Calculated properties

formula  space group  case  functional  ΔE_f [eV atom⁻¹]
CaCu2SiSe3Te  Cm  Cm order with 44% unlike pairs  PBEsol  -0.58